Calculated properties

crystal	symmetry	method	result
monoclinic scandium dioxide	C2/m	HSE12	cell volume 125.2 Å³; number of atoms in the cell 12; volume per atom 10.44 Å³
monoclinic MoTiO4F2	Pm	r2SCAN+rVV10	volume of the unit cell (8 atoms) 95.76 Å³; volume per atom 11.97 Å³